Q: What does r2SCAN give for MgAg2Ga8 (C2/m, no. 12)?
A: The N(E_F) is 0.31 per eV per atom.

Q: What does r²SCAN+rVV10 give for La2PdPtSb2 (P3m1)?
A: The N(E_F) is 0.17 per eV per atom.

Q: What does r2SCAN give for Ca2NiZn (P21/m)?
A: The N(E_F) is 0.57 per eV per atom.

Q: What does r2SCAN give for Sc6Pt5 (Immm)?
A: The N(E_F) is 0.54 per eV per atom.

Task: estimate the r²SCAN+U result for Rb3Cu2NiCl9 (P-3m1, no. 164).
Answer: N(E_F) 0.16 per eV per atom

Q: What does r2SCAN give for Ce5Si3 (I4/mcm, no. 140)?
A: The N(E_F) is 1.16 per eV per atom.

Task: estimate the r2SCAN result for YCo2Al5 (Immm, no. 71).
Answer: N(E_F) 0.54 per eV per atom

Task: estimate the r2SCAN result for Y2RuIr (P4/mmm, no. 123).
Answer: N(E_F) 0.44 per eV per atom